Simulation summary

crystal, space group, theory, result
SrMgAu2Al, I-4m2, r2SCAN, field gradient Vzz (Sr) 3.78 ×10²¹ V/m²; field gradient's asymmetry (Sr) 0.00; quadrupole coupling size (Sr) 27.9 MHz; highest NQR line (Sr) 4.65 MHz; field gradient Vzz (Mg) 0.47 ×10²¹ V/m²; field gradient's asymmetry (Mg) 0.00
Tl2AgNbS4, Fddd, r2SCAN+rVV10, field gradient Vzz (Tl) -4.79 ×10²¹ V/m²; field gradient's asymmetry (Tl) 0.39; field gradient Vzz (Ag) -4.81 ×10²¹ V/m²; field gradient's asymmetry (Ag) 0.44; field gradient Vzz (Nb) 1.52 ×10²¹ V/m²; field gradient's asymmetry (Nb) 0.62
RbK2AsO4, I-42m, r2SCAN, field gradient Vzz (O) 12.1 ×10²¹ V/m²; field gradient's asymmetry (O) 0.18; quadrupole coupling size (O) 7.49 MHz; highest NQR line (O) 2.23 MHz
CuZr5S10, P1, r2SCAN, field gradient Vzz (Cu) -1.24 ×10²¹ V/m²; field gradient's asymmetry (Cu) 0.21; quadrupole coupling size (Cu) 6.62 MHz; highest NQR line (Cu) 3.33 MHz
VSbO2Cl, P21/m, r2SCAN+U, field gradient Vzz (V) 4.65 ×10²¹ V/m²; field gradient's asymmetry (V) 0.49; quadrupole coupling size (V) 5.85 MHz; highest NQR line (V) 1.22 MHz; field gradient Vzz (Sb) -33.6 ×10²¹ V/m²; field gradient's asymmetry (Sb) 0.65
Cu2CdO3, Pmmn, r2SCAN+U, field gradient Vzz (Cu) -7.21 ×10²¹ V/m²; field gradient's asymmetry (Cu) 0.42; quadrupole coupling size (Cu) 38.4 MHz; highest NQR line (Cu) 19.7 MHz; field gradient Vzz (Cd) -8.99 ×10²¹ V/m²; field gradient's asymmetry (Cd) 0.47
K3CaMg2H9, P-3m1, r2SCAN, field gradient Vzz (Ca) -0.42 ×10²¹ V/m²; field gradient's asymmetry (Ca) 0.00; quadrupole coupling size (Ca) 0.419 MHz; highest NQR line (Ca) 0.090 MHz; field gradient Vzz (Mg) 0.075 ×10²¹ V/m²; field gradient's asymmetry (Mg) 0.00
Hf5Ru4Pd, P4/mmm, r2SCAN, field gradient Vzz (Pd) -3.01 ×10²¹ V/m²; field gradient's asymmetry (Pd) 0.00; quadrupole coupling size (Pd) 48.0 MHz; highest NQR line (Pd) 14.4 MHz
SrCa4Sn15, P4/mmm, r2SCAN, field gradient Vzz (Sr) 0.91 ×10²¹ V/m²; field gradient's asymmetry (Sr) 0.00; quadrupole coupling size (Sr) 6.74 MHz; highest NQR line (Sr) 1.12 MHz
SrMgNi, Immm, r2SCAN, field gradient Vzz (Sr) 1.46 ×10²¹ V/m²; field gradient's asymmetry (Sr) 0.45; quadrupole coupling size (Sr) 10.8 MHz; highest NQR line (Sr) 1.77 MHz; field gradient Vzz (Mg) 0.79 ×10²¹ V/m²; field gradient's asymmetry (Mg) 0.94
Ti(TeO3)2, P21/c, r2SCAN, field gradient Vzz (Ti) -0.88 ×10²¹ V/m²; field gradient's asymmetry (Ti) 0.86; quadrupole coupling size (Ti) 5.26 MHz; highest NQR line (Ti) 1.04 MHz; field gradient Vzz (Te) -46.2 ×10²¹ V/m²; field gradient's asymmetry (Te) 0.08
Pt8Ga2Sn, C2/m, r2SCAN, field gradient Vzz (Ga) 4.52 ×10²¹ V/m²; field gradient's asymmetry (Ga) 0.89; quadrupole coupling size (Ga) 18.7 MHz; highest NQR line (Ga) 10.5 MHz; field gradient Vzz (Sn) -15.9 ×10²¹ V/m²; field gradient's asymmetry (Sn) 0.70